[DFT (LDA)] RuLaBa₂O₆ (space group R3̄), ε_biax = +1.5% in the (0001) plane (remark: not the ground state): total magnetic moment per atom = 0.29 μ_B/atom
[DFT-HSE06] Zr₀.₈₈₆Hf₀.₁₁₄S₂ (space group P3̄m1), statistically disordered mixed crystal: M-point conduction band edge relative to the VBM = 1.84 eV, band gap from the valence band maximum to the conduction band edge near k = (0, 0.29, 0.26) = 2.03 eV
[DFT-PBEsol] K₃TeO₃F₃ (space group R3): enthalpy of formation = -2.01 eV per atom
[r2SCAN+rVV10] C₁₁H₉FN₂O₃ (space group P1̄): electric field gradient (EFG) Vzz at fluorine nuclei = 27.4 ×10²¹ V/m², asymmetry parameter η of the F EFG tensor = 0.17
[DFT-r2SCAN] Sn₄Au₂Co (space group C2/m): average partial charge on cobalt by Bader partitioning = -0.28 e, average partial charge on gold by Bader partitioning = -0.87 e, average partial charge on tin by Bader partitioning = 0.50 e
[DFT-r2SCAN] Ba3Ga3TaSi2O14 (space group P321): G-modulus = 49 GPa, Young's modulus E = 126 GPa
[DFT-r2SCAN] TlSc (space group P4/mmm) (remark: the magnetic order is undecided): highest magnetic moment on any atom = 0.42 μ_B, saturation magnetisation μ_0M_s = 0.00 T, magnitude of the spin polarisation of the Fermi-level density of states = 0.00 %, energy gain of the FM state over the most stable alternative spin configuration = -4 meV per magnetic atom
[DFT-r2SCAN] ScBiSbO₆ (space group P3̄1c): per-atom electron population of the occupied Bi(6s) states = 1.5, bismuth 6s band centre (filled states only, Fermi level at zero) = -8.71 eV, per-atom electron population of the occupied Bi(6p) states = 1.2, bismuth 6p band centre (filled states only, Fermi level at zero) = -4.54 eV, per-atom electron population of the occupied Sc(3d) states = 1.1, scandium 3d band centre (filled states only, Fermi level at zero) = -3.26 eV
[r2SCAN + spin-orbit coupling] AlSeBr₇ (space group Pc): SOC-induced valence-band spin splitting = 39 meV, VB spin-splitting coefficient α = 0.21 eV Å, spin splitting of the conduction band = 23 meV
[DFT-r2SCAN] GaAg₃La₂ (space group Pmm2): imaginary part of the interband dielectric function at 3 eV = 6.8, imaginary part of the interband dielectric function at 5 eV = 6.1
[WC] Pt₅Cr (space group P4/mmm), +1% biaxial strain parallel to (001), zero out-of-plane strain: electronic DOS in a window of about ±0.2 eV centered on the Fermi energy = 1.265 states/eV per atom, spin polarization ratio near the Fermi energy = 5.62 %
[r2SCAN shifted to the HSE06 gap] Sc₂MnRb₂S₆ (space group C2/m): long-wavelength limit of the optical refractive index n∞ = 2.59, optical dielectric constant = 6.71, refractive index at 589 nm = 2.75, optical anisotropy Δn in the long-wavelength limit = 0.364, birefringence at 589 nm = 0.454, absorption threshold for vertical transitions at α = 1 μm⁻¹ = 1.39 eV